OFR2 gives Ca2 O6 Pd1 Zr1 in #225 a cell volume of 499.2 Å³ and a number of atoms in the cell of 40.
PET-OMAD-S+D3(BJ) (machine-learned potential) gives C12H16CdN2S8 in #12 a cell volume (78 atoms) of 992.8 Å³ and a volume per atom of 12.73 Å³.